DFT results

V3Te4 (C2/m) by DFT (PBEsol) (remark: other calculations of this phase find no net moment) → total spin moment per formula unit 2.02 μB
ZnMn2Te3 (P-3m1) by DFT (r2SCAN) → total spin moment 0.01 μB/formula unit
rhombohedral graphitic C3N4 (R3m) by r²SCAN+rVV10 → net moment 0.00 μB per formula unit
orthorhombic AlCoRuSi (No. 47) by DFT (r2SCAN) → net moment per formula unit 0.00 μB
hexagonal CHf2P (No. 194) by DFT (r2SCAN) → total spin moment 0.00 μB/formula unit
orthorhombic AsClF8O (No. 33) by r²SCAN+rVV10 → total spin moment per formula unit 0.00 μB
orthorhombic LaO9Sb3 (No. 63) by DFT (r2SCAN) → magnetic moment per formula unit 0.00 μB
cubic Co4NbTi (No. 216) by DFT (PBE) → net magnetic moment 1.30 μB per formula unit
tetragonal CoRh6Ta (No. 123) by DFT (PBEsol) (remark: another spin order may be lower) → magnetic moment per formula unit 2.87 μB
tetragonal Al2Ga2Na (No. 139) by DFT (r2SCAN) → net magnetic moment 0.00 μB/formula unit
Li4HgCdSn2S8 (P1) by r²SCAN+rVV10 → magnetic moment 0.00 μB/formula unit
monoclinic Ca2IrMnO6 (No. 14) by DFT (r2SCAN) → net magnetic moment 2.0 μB per formula unit